crystal	symmetry	system	functional	remark	result
InGaZnO4 (indium gallium zinc oxide)	P2/m	gallium–vacancy complex (GaZn–VZn), ordered arrangement of the alloy atoms	DFT-HSE06	-	μ_spin(q = -1) 0 Bohr magnetons
zincblende carborundum	-	phosphorus–vacancy complex (PSi–VC)	DFT-HSE06	-	μ_spin(q = +3) 0 Bohr magnetons; μ_spin(q = +2) 1 Bohr magnetons; μ_spin(q = +1) 0 Bohr magnetons; μ_spin(q = 0) 1 Bohr magnetons
sapphire (aluminum(III) oxide)	-	vacancy–hydrogen complex (V_{Al}–H_{i})	DFT-HSE06	the host may rearrange around v_Al–H_i(-4); v_Al–H_i(-4) may not be converged	μ_spin(q = -4) 0 Bohr magnetons
ZnTe	F-43m	Cl on Te's site next to a vacancy of Zn	DFT-HSE06	-	μ_spin(q = 0) 1 Bohr magnetons; μ_spin(q = -1) 0 Bohr magnetons
hexagonal lanthanum sesquioxide	-	germanium–hydrogen complex (Ge_{La}–H_{i})	DFT-HSE06	some electrons of Ge_La–H_i(-3) may be the host's own; the host may rearrange around Ge_La–H_i(-3)	μ_spin(q = -3) 1 Bohr magnetons
diamond cubic elemental silicon	Fd-3m	tellurium–silicon complex (Te_{Si}–Si_{i})	DFT-HSE06	the host may rearrange around Te_Si–Si_i(0)	μ_spin(q = 0) 0 Bohr magnetons
zircon-type hafnium(IV) silicate	-	nitrogen–phosphorus complex (NO–PSi)	DFT-HSE06	-	μ_spin(q = +2) 0 Bohr magnetons; μ_spin(q = +1) 1 Bohr magnetons; μ_spin(q = 0) 0 Bohr magnetons; μ_spin(q = -2) 0 Bohr magnetons
2H-tungsten(IV) selenide	-	oxygen dopant on a selenium site (OSe)	DFT-HSE06	-	μ_spin(q = 0) 0 Bohr magnetons
monoclinic zirconium(IV) oxide	P2_1/c	chlorine–nitrogen complex (ClO–NO)	DFT-HSE06	-	μ_spin(q = +3) 1 Bohr magnetons; μ_spin(q = 0) 0 Bohr magnetons; μ_spin(q = -1) 1 Bohr magnetons
monoclinic HfO2	P21/c	S on O's site next to Ti on Hf's site	DFT-HSE06	S_O–Ti_Hf(+6) may not be converged; the host may rearrange around S_O–Ti_Hf(+6)	μ_spin(q = +6) 0 Bohr magnetons
beta-trisilicon tetranitride	-	germanium–vacancy complex (GeSi–VN)	DFT-HSE06	-	μ_spin(q = +3) 0 Bohr magnetons; μ_spin(q = +1) 0 Bohr magnetons; μ_spin(q = 0) 1 Bohr magnetons; μ_spin(q = -1) 0 Bohr magnetons; μ_spin(q = -2) 1 Bohr magnetons; μ_spin(q = -3) 0 Bohr magnetons
hexagonal gallium mononitride	-	germanium–lithium complex (GeGa–LiGa)	DFT-HSE06	-	μ_spin(q = +1) 2 Bohr magnetons; μ_spin(q = 0) 1 Bohr magnetons; μ_spin(q = -1) 0 Bohr magnetons
ordered Hf0.5Zr0.5O2	Pc	lanthanum–tantalum complex (LaZr–TaHf), ordered arrangement of the alloy atoms	DFT-HSE06	the host may rearrange around La_Zr–Ta_Hf(+2)	μ_spin(q = +2) 2 Bohr magnetons
cuprite red copper oxide	-	vacancy–hydrogen complex (V_{O}–H_{i})	DFT-HSE06	-	μ_spin(q = -1) 0 Bohr magnetons